Task: estimate the r²SCAN+U result for trigonal CaNi2F6 (space group No. 162).
Answer: crystallographic density Dx 3.95 g/cm^3 and formation energy with respect to competing phases 15 meV per atom

Task: estimate the DFT (LDA) result for FeGa2Te4 (space group P-42m) (remark: not the ground state).
Answer: total magnetic moment per atom 0.56 Bohr magnetons per atom

Task: estimate the DFT (r2SCAN) result for tetragonal Rh4CuIn3 (space group No. 123).
Answer: imaginary dielectric function ε2 (interband only) at 3 eV 11 and imaginary dielectric function ε2 (interband only) at 5 eV 6.1

Task: estimate the LDA+U result for rhombohedral Mg4Hg3S6Se (space group No. 160) (at 1 gigapascals) (remark: doubtful: the gap is so narrow that the bands may be crossed or inverted).
Answer: computed minimum vertical band gap 0.131 eV

Q: What does r²SCAN + spin-orbit coupling give for triclinic C14H18O6 (space group No. 2)?
A: The hole-band spin splitting is 0.00 meV, the k-linear spin-splitting coefficient of the valence band is 0.00 eV Å, the spin-orbit-induced spin splitting in the conduction band is 0.00 meV and the SOC-induced spin-splitting parameter α (conduction band) is 0.00 eV Å.

Q: What does DFT (r2SCAN) give for orthorhombic lithium calcium borate (space group No. 61)?
A: The hole effective mass along the b axis is 1.6 m_e, the hole eff. mass (a direction) is 4.8 m_e and the mh* along c is 10 m_e.

When YN (Fm-3m) is measured, the band gap is 1.5 eV.
Task: estimate the CAM-B3LYP result for rock-salt yttrium mononitride (space group No. 225) (r²SCAN-relaxed geometry).
Answer: computed band gap 3.88 eV

Q: What does r²SCAN+rVV10 give for orthorhombic ordered NbSeI0.5Br0.5 (space group No. 44)?
A: The Nb 4d orbital occupancy per atom is 4.1, the niobium 4d band centre (filled states only, valence band top at zero) is -2.59 eV, the Se 4p orbital occupancy per atom is 4.3, the selenium 4p band centre (filled states only, valence band top at zero) is -3.36 eV, the I 5p orbital occupancy per atom is 5.2 and the iodine 5p band centre (filled states only, valence band top at zero) is -3.17 eV.

Q: What does HSE06+D3 give for orthorhombic silicon monotelluride (space group No. 62)?
A: The volume per atom is 25.1 A^3/atom.

Task: estimate the DFT (r2SCAN) result for tetragonal CaCe2PN5 (space group No. 140).
Answer: average electron effective mass 9.70 m_e

Task: estimate the hybrid DFT (HSE06) result for monoclinic Tl5CeSe4 (space group No. 12).
Answer: computed band gap 0.78 eV

Q: What does DFT (r2SCAN) give for tetragonal LaRhP (space group No. 109)?
A: The volume per atom is 20.6 A^3/atom.